GGA-PBEsol gives Mn2CrO4 (C2/c) (remark: other calculations of this phase find no net moment) a net moment of 2.00 μB/formula unit.